Calculated properties

* Ti2ZnN [P63/mmc], +2% biaxial strain in the (0001) plane: DFT (r2SCAN) lattice strain perpendicular to the (0001) planes -1.004 %